Simulation summary

r2SCAN gives Rh5IrGa6 in Immm a product of resistivity and electron mean free path along the least favourable axis of 16.1 ×10⁻¹⁶ Ω m².
r2SCAN predicts that Sc2Pd4Sn3 in P-3m1, No. 164 has a product of resistivity and electron mean free path along the least favourable axis of 22.4 ×10⁻¹⁶ Ω m².
r2SCAN predicts that PdAu3In2 in C2/m, No. 12 has a product of resistivity and electron mean free path along the least favourable axis of 19.1 ×10⁻¹⁶ Ω m².
r2SCAN+rVV10 predicts that Ba2CaTe2 in P4/mbm, No. 127 has a product of resistivity and electron mean free path along the least favourable axis of 408 ×10⁻¹⁶ Ω m².
r2SCAN gives Zr7S12 in P-1, No. 2 a product of resistivity and electron mean free path along the least favourable axis of 257 ×10⁻¹⁶ Ω m².
r2SCAN gives MnNi9Sn2 in P4/mmm, No. 123 a product of resistivity and electron mean free path along the least favourable axis of 18.7 ×10⁻¹⁶ Ω m² and a current spin polarisation P of 57 %.
r2SCAN predicts that ZrTi2AgN in P4/mmm, No. 123 has a product of resistivity and electron mean free path along the least favourable axis of 31.9 ×10⁻¹⁶ Ω m².
r2SCAN gives Mg3Zn3Ga in C2/m, No. 12 a product of resistivity and electron mean free path along the least favourable axis of 19.8 ×10⁻¹⁶ Ω m².
r2SCAN predicts that Sr5Pd2Au in I4/mcm has a product of resistivity and electron mean free path along the least favourable axis of 32.9 ×10⁻¹⁶ Ω m².
r2SCAN predicts that CePa8 in I4/mmm, No. 139 has a product of resistivity and electron mean free path along the least favourable axis of 5.62 ×10⁻¹⁶ Ω m².
r2SCAN gives Er2CoSi2 in C2/m a product of resistivity and electron mean free path along the least favourable axis of 94.6 ×10⁻¹⁶ Ω m² and a current spin polarisation P of 17 %.
r2SCAN predicts that Er5Co4Si14 in P21/c, No. 14 has a product of resistivity and electron mean free path along the least favourable axis of 126 ×10⁻¹⁶ Ω m² and a current spin polarisation P of 20 %.
r2SCAN predicts that ordered BaMg0.5Zn0.5 in P4/mmm, No. 123 has a product of resistivity and electron mean free path along the least favourable axis of 26.7 ×10⁻¹⁶ Ω m².
r2SCAN predicts that Pd5In in P-62m, No. 189 has a product of resistivity and electron mean free path along the least favourable axis of 15.8 ×10⁻¹⁶ Ω m².
r2SCAN gives MgNiAl5 in P4/mmm, No. 123 a product of resistivity and electron mean free path along the least favourable axis of 13.2 ×10⁻¹⁶ Ω m².
r2SCAN predicts that LaMgPd4Al2 in R-3m, No. 166 has a product of resistivity and electron mean free path along the least favourable axis of 21.0 ×10⁻¹⁶ Ω m².
r2SCAN predicts that Ta4CoP in I422, No. 97 has a product of resistivity and electron mean free path along the least favourable axis of 52.2 ×10⁻¹⁶ Ω m².
r2SCAN predicts that NiPdGa in Cm has a product of resistivity and electron mean free path along the least favourable axis of 24.5 ×10⁻¹⁶ Ω m².
r2SCAN predicts that Ca2Pd17 in R-3m, No. 166 has a product of resistivity and electron mean free path along the least favourable axis of 15.6 ×10⁻¹⁶ Ω m².
r2SCAN gives Sc2AuS in Cmcm, No. 63 a product of resistivity and electron mean free path along the least favourable axis of 64.5 ×10⁻¹⁶ Ω m².
r2SCAN predicts that YMg2ZnSn2 in Pmc21 has a product of resistivity and electron mean free path along the least favourable axis of 37.2 ×10⁻¹⁶ Ω m².
r2SCAN predicts that Sc3ZrSn in P21/m, No. 11 has a product of resistivity and electron mean free path along the least favourable axis of 63.3 ×10⁻¹⁶ Ω m².
r2SCAN predicts that Y4RhS3 in Cmmm has a product of resistivity and electron mean free path along the least favourable axis of 27.5 ×10⁻¹⁶ Ω m².
r2SCAN gives Sc2MoRh5B2 in P4/mbm, No. 127 a product of resistivity and electron mean free path along the least favourable axis of 32.5 ×10⁻¹⁶ Ω m².
r2SCAN predicts that LaNi6Sn6 in Immm, No. 71 has a product of resistivity and electron mean free path along the least favourable axis of 26.4 ×10⁻¹⁶ Ω m².
r2SCAN gives HfCo3Al2 in P-3m1, No. 164 a product of resistivity and electron mean free path along the least favourable axis of 26.2 ×10⁻¹⁶ Ω m².
r2SCAN predicts that Sr3Sn4Sb in I4/mcm, No. 140 has a product of resistivity and electron mean free path along the least favourable axis of 44.3 ×10⁻¹⁶ Ω m².
r2SCAN gives BaFeRuAs2 in I-4m2 a product of resistivity and electron mean free path along the least favourable axis of 93.4 ×10⁻¹⁶ Ω m².
r2SCAN gives Hf3Mn2Co in Pmmm, No. 47 a product of resistivity and electron mean free path along the least favourable axis of 23.9 ×10⁻¹⁶ Ω m² and a current spin polarisation P of 18 %.
r2SCAN+rVV10 predicts that As2Se in P-3m1, No. 164 has a product of resistivity and electron mean free path along the least favourable axis of 177 ×10⁻¹⁶ Ω m².
r2SCAN gives Nb6Mo2Ga in P-3m1, No. 164 a product of resistivity and electron mean free path along the least favourable axis of 16.2 ×10⁻¹⁶ Ω m².
r2SCAN predicts that AcPt3Zn2 in P6/mmm, No. 191 has a product of resistivity and electron mean free path along the least favourable axis of 23.4 ×10⁻¹⁶ Ω m².